Computed values

Crystal & Space group & Functional & Resistivity times mean free path along worst axis [×10⁻¹⁶ Ω m²] & Spin polarisation of current [%] \\
\hline
tetragonal Al2 Mg1 Sc6 & P4$_2$/mnm & DFT (r2SCAN) & 32.7 & -11 \\